Er3DyNa4Se8 [No. 166] was studied in r2SCAN+rVV10, where its energy above hull equals 0.0 meV/atom and its density equals 5.84 g/cm³.
InVF6 [P-31c] was studied in r2SCAN+U, where its energy above hull equals 7 meV/atom and its density equals 4.42 g/cm³.
Within r2SCAN+rVV10, Mg3Cs2I8 [No. 12] is found to have an energy above hull of 65 meV/atom, a cohesive energy of 2.79 eV/atom, a density of 3.98 g/cm³ and a formation energy with spin-orbit coupling of -1.338 eV/atom.
PdIrCa6Sr2 [No. 225] was studied in r2SCAN, where its energy above hull equals 41 meV/atom, its cohesive energy equals 2.99 eV/atom, its density equals 3.20 g/cm³ and its formation energy with spin-orbit coupling equals -0.250 eV/atom.
Within r2SCAN, TaBaH7 [No. 4] is found to have an energy above hull of 0.0 meV/atom, a cohesive energy of 3.32 eV/atom, a density of 5.60 g/cm³ and a formation energy with spin-orbit coupling of -0.393 eV/atom.
Within r2SCAN+rVV10, Cs3Bi2Br6Cl3 [P-3m1] is found to have an energy above hull of 0.0 meV/atom, a cohesive energy of 3.00 eV/atom, a density of 4.64 g/cm³ and a formation energy with spin-orbit coupling of -1.501 eV/atom.
Within r2SCAN+rVV10, MoW3Se8 [No. 187] is found to have an energy above hull of 1 meV/atom, a cohesive energy of 5.05 eV/atom, a density of 8.57 g/cm³ and a formation energy with spin-orbit coupling of -0.630 eV/atom.
MnSr2TeO6 [No. 87] was studied in r2SCAN+U, where its energy above hull equals 0.0 meV/atom, its density equals 5.79 g/cm³ and its formation energy with spin-orbit coupling equals -2.409 eV/atom.
C12H8O3 [P-1] was studied in r2SCAN+rVV10, where its energy above hull equals 227 meV/atom, its cohesive energy equals 5.43 eV/atom and its density equals 1.56 g/cm³.
Within r2SCAN+U, K2FeF6 [C2/m] is found to have an energy above hull of 0.0 meV/atom and a density of 3.25 g/cm³.
MgSnI4 [C2/m] was studied in r2SCAN+rVV10, where its energy above hull equals 16 meV/atom, its cohesive energy equals 2.71 eV/atom, its density equals 4.76 g/cm³ and its formation energy with spin-orbit coupling equals -0.837 eV/atom.
Within r2SCAN, Na3CeRh2S6 [C2/m] is found to have an energy above hull of 72 meV/atom, a cohesive energy of 4.24 eV/atom and a density of 4.29 g/cm³.
PaS3 [No. 11] was studied in r2SCAN+rVV10, where its energy above hull equals 0.0 meV/atom, its cohesive energy equals 5.58 eV/atom, its density equals 5.95 g/cm³ and its formation energy with spin-orbit coupling equals -1.570 eV/atom.
Within r2SCAN+rVV10, C12H8Br2O [No. 37] is found to have an energy above hull of 232 meV/atom, a cohesive energy of 5.11 eV/atom and a density of 2.01 g/cm³.
Bi2Au2KRb3 [No. 6] was studied in r2SCAN+rVV10, where its energy above hull equals 2 meV/atom, its cohesive energy equals 2.50 eV/atom, its density equals 6.18 g/cm³ and its formation energy with spin-orbit coupling equals -0.463 eV/atom.
Within r2SCAN, CuTlIF2 [No. 11] is found to have an energy above hull of 61 meV/atom, a cohesive energy of 3.15 eV/atom, a density of 6.60 g/cm³ and a formation energy with spin-orbit coupling of -1.311 eV/atom.